| formula | space group | case | theory | remark | result | expt. |
|---|---|---|---|---|---|---|
| V3Al | P4/mmm | - | r²SCAN | - | average QTAIM atomic volume of V 14.0 Å³; average QTAIM atomic volume of Al 14.9 Å³ | - |
| AgCrTeO₆ | Cc | - | r²SCAN | - | ratio of bulk to shear moduli (K/G) 2.46; speed of longitudinal sound waves 5.23 km s⁻¹; transverse elastic wave velocity v_t 2.68 km s⁻¹; mean sound velocity v_m 3.00 km s⁻¹; Debye temperature 391 K; κ_min 1.1 W/m·K | - |
| DyCuAl | P-62m | - | r²SCAN | - | ρ(300 K) 37.0 uOhm cm | - |
| CsUO3F | P21/m | at 300 K | r²SCAN | - | v_median of heat carriers along the axis of smallest κ 1.2 km s⁻¹; τ_median of heat carriers along the axis of smallest κ 7.4 ps | - |
| HoNi10Si2 | P4/nmm | - | r²SCAN | - | number of electrons in occupied 5d states per Ho atom 2.4; band center ε_5d − E_F of occupied Ho states -3.07 eV; number of electrons in occupied 3d states per Ni atom 8.9; band center ε_3d − E_F of occupied Ni states -1.99 eV; number of electrons in occupied 3p states per Si atom 3.1; band center ε_3p − E_F of occupied Si states -4.83 eV | - |
| Y₃ScO₆ | Cmc2₁ | - | r2SCAN with spin–orbit coupling | - | VB spin splitting 4 meV; energy separation of the spin-split conduction bands 0.00 meV | - |
| Li₂MgPbSe₃S | P1 | - | LDA | - | E_form -0.86 eV per atom | - |
| Na₃Y₃PaSe₈ | R3̄m | - | r2SCAN+rVV10 | - | energy above the ground-state hull 23 meV/atom; cohesion energy 4.89 eV per atom; mass per unit volume 4.92 g/cc; formation energy with SOC -1.900 eV per atom | - |
| C6H16Cl2CuN8O2S2 | P21/c | - | r2SCAN+rVV10 | - | m_e* at 5° from [101] 48 m_0 | - |
| Ta3WRu2 | P4/mmm | - | r²SCAN | - | calculated band gap with SOC 0.00 eV | - |
| Co2RhNi3Mg6 | Immm | - | r²SCAN | - | distance from magnesium to the furthest atom in its first coordination sphere 2.632 angstrom | - |
| TmCu₂Ge₂ | I4/mmm | - | r²SCAN | - | density of electronic states at ε_F 0.19 per eV per atom | - |
| Y₆RuSe₅ | C2/m | - | HSE | - | average volume per atom 24.7 Å³/atom | - |
| Ag4InP10 | R3m | - | r²SCAN | - | bare Drude plasma energy 2.26 eV; lowest principal unscreened plasma frequency 1.53 eV; energy of the lowest-lying plasmon 16.05 eV; α_s (opaque sample) 68 %; visible light transmittance of a 10 nm film 47 %; width of the hyperbolic frequency range 0.00 eV | - |
| CuVF₆ | I4/mmm | - | r²SCAN | - | principal component of the electric field gradient at the copper site -22.9 ×10²¹ V/m²; EFG asymmetry parameter η at the Cu site 0.00; Cu NQCC (absolute value) 122 MHz; highest nuclear quadrupole resonance frequency of copper 61.0 MHz; principal component of the electric field gradient at the vanadium site 4.25 ×10²¹ V/m²; EFG asymmetry parameter η at the V site 0.00 | - |
| TiNiGe half-Heusler | - | - | GGA-PBEsol | - | magnetization M 0.00 μ_B/atom | - |
| ordered Cd₀.₂Zn₀.₈Se₀.₆Te₀.₄ | Cm | - | MACE-MPA-0 (machine-learned potential) | without LO-TO splitting | highest phonon wavenumber at q = 0 (without LO–TO splitting) 198 cm⁻¹ | - |
| Sr3Zn3Ga8 | Immm | - | r²SCAN | - | density of electronic states at ε_F 0.24 per eV per atom | - |
| Co₃Pd | I4/mmm | - | r²SCAN | - | shear elastic modulus 81.2 GPa; Young's modulus E 214 GPa; Poisson ratio (ν) 0.32; mass per unit volume 9.78 g/cc; K 196 GPa; universal anisotropy factor A_U 1.8 | - |
| Ba₄Mo₃S₇ | Fm3̄m | - | r²SCAN | - | E_form -1.63 eV per atom | - |
| chalcopyrite copper gallium diselenide | - | at a temperature of 300 K | r²SCAN | - | phonon thermal conductivity 8.3 W/m·K; monoisotopic lattice thermal conductivity 8.4 W/m·K; κ_lat (grain size 100 nm) 3.1 W/m·K; thermal diffusivity α (lattice only) 4.6 mm²/s; constant-volume heat capacity 1.80 MJ/(m³ K); anharmonic phonon linewidth as a percentage of phonon frequency (weighted by heat capacity) 1.7 | - |
| manganese thiogallate | P4̄2m | - | r²SCAN | - | antiferromagnetic-to-paramagnetic transition temperature 31 K; mean-field ordering temperature 38 K; paramagnetic Curie temperature θ_p -65 K; spin-wave bandwidth 4.7 meV; highest magnon speed 3.4 km s⁻¹; lowest magnon velocity 2.6 km s⁻¹ | MnGa2S4 (alpha, monoclinic, C2/c): Néel temperature 23.5 K, Curie-Weiss temperature -50 K |
| amorphous AlYHfOxNy (Al:Y:Hf = 42:32:26, O:N = 65:35) | - | - | r2SCAN+rVV10 | a learned potential made the glass; this method failed its lab check; its conductivities tend to be low | Allen–Feldman (AF) thermal conductivity at room temperature 0.781 W/m·K; thermal diffusivity coefficient at room temperature 0.339 mm²/s | - |
| BZBP | Pmn2₁ | - | r²SCAN | - | main Raman peak position 926 cm⁻¹; integrated intensity of the strongest Raman line as a percentage of the total 16; Raman efficiency (strongest line) 17 ×10⁻⁹ per cm per sr; spectrally integrated Raman efficiency (all bands) 110 ×10⁻⁹ per cm per sr; average electronic permittivity ε_el 2.88 | - |
| ZrSnSi2O7 | C2 | - | r²SCAN | - | stiffness matrix element C44 75.8 GPa; stiffness matrix element C55 87.0 GPa; stiffness matrix element C66 50.2 GPa; stiffness matrix element C15 -9.2 GPa; stiffness matrix element C25 27.1 GPa; stiffness matrix element C35 14.6 GPa | - |
| Hg3(BO3)2 | R-3c | - | r2SCAN and r2SCAN+rVV10 | - | highest polar longitudinal optical phonon frequency 1359 cm⁻¹ | - |
| ZrNb2Ga2 | P4/mbm | - | r²SCAN | - | L* value 74; redness (a*) 0.00; yellowness (b*) 1; C* 1 | - |
| Rb₂PtAs₂S₆ | P3̄ | - | r2SCAN+rVV10 shifted to the HSE06 gap | - | n(0) 2.59; optical permittivity ε_opt 6.71; refractive index at a wavelength of 589 nm 3.00; long-wavelength birefringence 0.357; birefringence (λ = 589 nm) 0.616; absorption threshold for vertical transitions at α = 1 μm⁻¹ 2.17 eV | - |
| RuIrF₆ | P312 | - | r²SCAN | - | mean atoms-in-molecules (AIM) charge on Ru 1.82 e; mean atoms-in-molecules (AIM) charge on Ir 1.81 e; mean atoms-in-molecules (AIM) charge on F -0.60 e | - |
| Zn₂CrN₃ | Cmc2₁ | at a temperature of 600 K | r²SCAN | - | cubic-to-harmonic force ratio in percent at classical thermal displacements 25; Γ_4ph as a percentage of Γ_total for heat-carrying phonons 14; percentage of κ_lat carried by phonon coherences 3 | - |
| Ti3BO | Pnma | (100) surface | r²SCAN | - | work function 3.76 eV | - |
| WFePt₂ | Pmmm | - | r²SCAN | - | unscreened plasma frequency 4.46 eV; r.m.s. Fermi speed 4.51 ×10⁵ m/s; ρλ 12.2 ×10⁻¹⁶ Ω m²; ω_p,min 2.87 eV; maximum Drude plasma frequency 5.61 eV; resistivity × MFP along the best axis 8.74 ×10⁻¹⁶ Ω m² | - |